Cs2CuO2 (space group I4/mmm) by GGA-PBEsol -> conventional cell volume (Z = 2) 250.6 Å³
Hg2PbS2I2 (space group #127) by r2SCAN+rVV10 -> conventional cell volume 848.4 Å³, number of formula units Z 4
AlGa2P3 (space group #156) by MACE-MPA-0 (machine-learned potential) -> conventional cell volume 125.1 Å³, number of atoms in the cell 6
Ag3V (space group #194) by GGA-PBEsol -> conventional cell volume (Z = 2) 131.4 Å³
Sn4KCs3 (space group #63) by r²SCAN -> conventional cell volume 1648 Å³, number of atoms in the cell 32
RuMnTa2 (space group #225) by PET-OMat-S (machine-learned potential) -> conventional cell volume (16 atoms) 243.0 Å³
Sc6CN2 (space group #162) by r²SCAN -> conventional cell volume 149.9 Å³, number of atoms in the cell 9, volume per atom 16.66 Å³
InAlN2 (space group #8) by MACE-MPA-0 (machine-learned potential) -> conventional cell volume 311.8 Å³, number of atoms in the cell 24
GaSc3Si2 (space group #71) by HSE -> conventional cell volume (Z = 2) 223.0 Å³
GaHg2CuS4 (space group #82) by GGA-PBEsol -> conventional cell volume (Z = 2) 344.1 Å³
Co4MoTi (space group #187) by EAM (force field) -> conventional cell volume (Z = 2) 156.7 Å³
In8AuY2 (space group #123) by r²SCAN -> conventional cell volume 269.6 Å³, number of formula units Z 1
C6H12N2Te4 (space group P-1) by HSE06+D3 -> conventional cell volume (24 atoms) 322.3 Å³
SnSrS2 (space group #8) by HSE -> conventional cell volume (Z = 2) 214.5 Å³
Li5NBr2 (space group #71) by r²SCAN -> conventional cell volume (16 atoms) 272.4 Å³
ZrTeS4 (space group #10) by DFT-LDA -> conventional cell volume 133.1 Å³, number of formula units Z 1